formula	symmetry	functional	result
InBAsSb	Pmm2	AM05	unit cell volume (Z = 1) 92.65 Å³
TaNbO4	Pmmm	DFT-r2SCAN	volume of the unit cell 141.4 Å³; number of formula units Z 2
CrTiNbO6	P42nm	r2SCAN+U	volume of the conventional unit cell (Z = 2) 193.1 Å³
orthorhombic AgCoGe2	#26	DFT-PBE	unit cell volume (Z = 2) 129.5 Å³